DFT results

With r²SCAN, we obtain for Ba2CaWO6 (100) in I4/m a surface formation energy of 1.07 J m-2.

Calculations on NiSnF4 in P-1 (300 K) with r2SCAN+U yield a third-order anharmonic force in classically sampled thermal configurations as a percent of the harmonic force of 20, a percentage contribution of four-phonon processes to the scattering of heat-carrying phonons of 23 and a tunnelling contribution as a percentage of thermal conductivity of 36.

Calculations on a random alloy of Ti0.25Sn0.75S2 in Fd-3m with r²SCAN yield a mean nearest-neighbour Ti–S distance of 2.47 angstrom and a mean nearest-neighbour Sn–S distance of 2.57 angstrom.

With r²SCAN, we obtain for Ca2NiCu3 in P6_3/mmc a ρλ product along the least favorable axis of 15.5 ×10⁻¹⁶ Ω m².

With r2SCAN+U, we obtain for Ca2CoF7 in Pnma a separation of the two highest valence bands in the VBM spin channel of 0.00 eV.

Calculations on Ba3InGa in C2/m with r²SCAN yield a spontaneous magnetization of 0.009 T and a spin polarization of the density of states at the Fermi level of -28 %.

Calculations on YPuI6 in C2 with r2SCAN+rVV10 yield a magnitude of the spin contribution to the plutonium magnetic moment in the presence of SOC of 4.74 μ_B and a total spin moment (SOC included) of 4.86 μB per formula unit.

Calculations on LiBa3US6 in R-3c with r2SCAN+rVV10 yield a m*_DOS (electrons) of 7.4 m_0, a 300 K effective density of conduction-band states NC of 5e+20 per cm³, a gap to the next-higher conduction band in the same spin channel of 0.00 eV, a mh* (DOS) of 25 m_0, a NV (300 K) of 3.1e+21 per cm³ and a separation of the two highest valence bands in the VBM spin channel of 0.47 eV.